Simulation summary

Cs3O8P2Pu (space group C2/m)
functional: r2SCAN+U
mean net atomic charge of Cs from Bader analysis: 0.87 e
mean net atomic charge of Pu from Bader analysis: 2.26 e
mean net atomic charge of P from Bader analysis: 3.85 e
mean net atomic charge of O from Bader analysis: -1.57 e